{"compound": "Mg(0001)–B-terminated HfB2(0001) (aluminium diboride structure) interface", "method": "r2SCAN+rVV10", "ideal work of separation [J/m2]": 4.02, "interfacial work of adhesion (bounded above by 2γ of the metal) [J/m2]": 1.33, "wetting angle [°]": 0, "interfacial separation [angstrom]": 1.71}
{"compound": "RbAgO(100)/ilmenite-type CaSnO3(0001) interface", "method": "r2SCAN+rVV10", "ideal work of separation [J/m2]": 0.653, "smallest cross-interface atomic separation [angstrom]": 2.21, "interface dipole barrier [eV]": -0.0726}
{"compound": "NdN(100)/Ar(100) interface, lattice match 2", "method": "r2SCAN+rVV10", "ideal work of separation [J/m2]": 0.142, "smallest cross-interface atomic separation [angstrom]": 3.39, "interface dipole barrier [eV]": 0.633}
{"compound": "TmAu(111)/Zr5Al3C(0001) interface", "method": "r2SCAN+rVV10", "ideal work of separation [J/m2]": 3.20, "smallest cross-interface atomic separation [angstrom]": 2.40, "Φ(film) − Φ(substrate) [eV]": 0.677}
{"compound": "CdZnTe2(112) [zincblende (110)]/KAuO2(010) interface", "method": "r2SCAN+rVV10", "ideal work of separation [J/m2]": 0.255, "smallest cross-interface atomic separation [angstrom]": 3.46, "interface dipole barrier [eV]": 1.05}
{"compound": "CaO2(001)/tetragonal ZrO2(001) interface", "method": "r2SCAN+rVV10", "ideal work of separation [J/m2]": 0.641, "smallest cross-interface atomic separation [angstrom]": 2.18, "interface dipole barrier [eV]": -1.21}
{"compound": "TiO2(110) (P42/mnm)/CuBS2(101) interface", "method": "r2SCAN+rVV10", "ideal work of separation [J/m2]": 0.469, "smallest cross-interface atomic separation [angstrom]": 1.98, "interface dipole barrier [eV]": 0.278}
{"compound": "PbSe(100)/PdS(001) interface", "method": "r2SCAN+rVV10", "ideal work of separation [J/m2]": 0.97, "smallest cross-interface atomic separation [angstrom]": 2.41, "interface dipole barrier [eV]": -0.98}
{"compound": "TmIn3(110)/Pt2Si(112) interface", "method": "r2SCAN+rVV10", "ideal work of separation [J/m2]": 2.69, "smallest cross-interface atomic separation [angstrom]": 2.78, "Φ(film) − Φ(substrate) [eV]": -1.69}
{"compound": "Fd-3m Ca2Ta2O7(110) on Fdd2 Au2O3(010)", "method": "r2SCAN+rVV10", "ideal work of separation [J/m2]": 1.50, "smallest cross-interface atomic separation [angstrom]": 1.98, "interface dipole barrier [eV]": -0.58}
{"compound": "Mo3Ge(111)/AcH2(111) interface", "method": "r2SCAN+rVV10", "ideal work of separation [J/m2]": 2.87, "smallest cross-interface atomic separation [angstrom]": 1.87, "Φ(film) − Φ(substrate) [eV]": 1.75}
{"compound": "Cmc21 Bi2SiO5(100) on I4/mmm Sr2TiO4(001)", "method": "r2SCAN+rVV10", "ideal work of separation [J/m2]": 1.56, "smallest cross-interface atomic separation [angstrom]": 2.14}